Computed values

| compound | space group | case | theory | remark | result |
|---|---|---|---|---|---|
| K₂PdP₂ | Cmcm, orthorhombic | hole transport | HSE06+SOC | - | S (900 K, doping 1e+18 cm⁻³) 769 uV/K; S (900 K, doping 1e+19 cm⁻³) 571 uV/K; S (900 K, doping 1e+20 cm⁻³) 372 uV/K; S (900 K, doping 1e+21 cm⁻³) 174 uV/K |
| La3Cu3Sb4 | I-43d | holes | HSE06+SOC | - | S (900 K, doping 1e+18 cm⁻³) -99 uV/K; S (900 K, doping 1e+19 cm⁻³) 87 uV/K; S (900 K, doping 1e+20 cm⁻³) 265 uV/K; S (900 K, doping 1e+21 cm⁻³) 104 uV/K |
| Sn5Se7 | C2/m | holes | HSE06+SOC | - | S (900 K, doping 1e+20 cm⁻³) 15 uV/K; S (900 K, doping 1e+21 cm⁻³) 25 uV/K |
| Ca₂Nb₂O₇ (calcium pyroniobate) | Fd3̄m, cubic | electron carriers | r²SCAN+SOC | - | S (900 K, doping 1e+18 cm⁻³) -720 uV/K; S (900 K, doping 1e+19 cm⁻³) -522 uV/K; S (900 K, doping 1e+20 cm⁻³) -328 uV/K; S (900 K, doping 1e+21 cm⁻³) -164 uV/K |
| ZrTi₂Ni₄Sb₄ | I4̄2m, tetragonal | hole transport | r²SCAN+SOC | The undoped crystal's own electrons and holes change the coefficient by 10 μV/K or more up to 10¹⁸ per cm³ at 600 K and up to 10¹⁹ at 900 K, and the second set's often at heavier doping and lower temperature too. Those values, of which some even have their sign reversed, hang on the gap, and on giving electrons and holes the same relaxation time. HSE06 gives these bands a gap of 0.92 eV | S (900 K, doping 1e+18 cm⁻³) -98 uV/K; S (900 K, doping 1e+19 cm⁻³) 278 uV/K; S (900 K, doping 1e+20 cm⁻³) 422 uV/K; S (900 K, doping 1e+21 cm⁻³) 232 uV/K |
| InAlP2 | I-42d | electrons | HSE06+SOC | - | S (900 K, doping 1e+18 cm⁻³) -618 uV/K; S (900 K, doping 1e+19 cm⁻³) -422 uV/K; S (900 K, doping 1e+20 cm⁻³) -243 uV/K; S (900 K, doping 1e+21 cm⁻³) -112 uV/K |
| Zn₄O₃S | I4̄2m, tetragonal | electron carriers | r²SCAN+SOC | - | S (900 K, doping 1e+18 cm⁻³) -426 uV/K; S (900 K, doping 1e+19 cm⁻³) -236 uV/K; S (900 K, doping 1e+20 cm⁻³) -88 uV/K |
| cubic spinel AgIn₅S₈ | F4̄3m, cubic | electron carriers | HSE06+SOC | - | S (900 K, doping 1e+18 cm⁻³) -370 uV/K; S (900 K, doping 1e+19 cm⁻³) -197 uV/K; S (900 K, doping 1e+20 cm⁻³) -67 uV/K |
| CaY2Te4 | P2/m | holes | r²SCAN+SOC | The undoped crystal's own electrons and holes change the coefficient by 10 μV/K or more up to 10¹⁹ per cm³ at 900 K, and the second set's often at heavier doping and lower temperature too. Those values hang on the gap, and on giving electrons and holes the same relaxation time. r2SCAN usually makes a gap too narrow. HSE06 gives these bands a gap of 0.90 eV | S (900 K, doping 1e+18 cm⁻³) 93 uV/K; S (900 K, doping 1e+19 cm⁻³) 368 uV/K; S (900 K, doping 1e+20 cm⁻³) 211 uV/K; S (900 K, doping 1e+21 cm⁻³) 71 uV/K |
| clinocervantite (antimony tetroxide) | - | electron carriers | r²SCAN+SOC | - | S (900 K, doping 1e+18 cm⁻³) -661 uV/K; S (900 K, doping 1e+19 cm⁻³) -463 uV/K; S (900 K, doping 1e+20 cm⁻³) -267 uV/K; S (900 K, doping 1e+21 cm⁻³) -91 uV/K |
| PtN₂ (platinum pernitride) | Pa3̄, cubic | hole transport | r²SCAN+SOC | - | S (900 K, doping 1e+18 cm⁻³) 713 uV/K; S (900 K, doping 1e+19 cm⁻³) 515 uV/K; S (900 K, doping 1e+20 cm⁻³) 321 uV/K; S (900 K, doping 1e+21 cm⁻³) 153 uV/K |
| CsBrO3 | R3m | electrons | r²SCAN+SOC | - | S (900 K, doping 1e+18 cm⁻³) -693 uV/K; S (900 K, doping 1e+19 cm⁻³) -496 uV/K; S (900 K, doping 1e+20 cm⁻³) -305 uV/K; S (900 K, doping 1e+21 cm⁻³) -150 uV/K |